AcAsO3 (space group P2_1/m, No. 11) by DFT (r2SCAN) -> unit cell volume (Z = 2) 153.3 Å³
H8Co3P2O12 (space group P2_1/c, No. 14) by DFT (PBEsol) -> unit cell volume (Z = 2) 422.8 Å³, volume per atom 8.456 Å³
CsPbI2Br perovskite (space group P4/mmm, No. 123) by PET-OMAD-S+D3(BJ) (machine-learned potential) -> conventional cell volume 218.7 Å³, number of atoms in the cell 5, volume per atom 43.75 Å³
Sb2TeSe2 (space group R3m, No. 160) by r2SCAN+rVV10 -> unit cell volume (hexagonal axes) 436.9 Å³, number of atoms in the cell 15